Calculated properties

| formula | space group | functional | result |
|---|---|---|---|
| Pd3In | Pm-3m | HSE06 | volume of the conventional unit cell (4 atoms) 64.17 Å³; volume per atom 16.04 Å³ |
| Cd2AuGaSe4 | Cm | r2SCAN+rVV10 | volume of the conventional unit cell 407.0 Å³; number of atoms in the cell 16; volume per atom 25.44 Å³ |
| α-BiB3O6 | C2 | rev-vdW-DF2 | volume of the conventional unit cell (20 atoms) 225.6 Å³ |
| KSbS2 | P-3m1 | HISS | volume of the conventional unit cell 103.9 Å³; number of atoms in the cell 4; volume per atom 25.97 Å³ |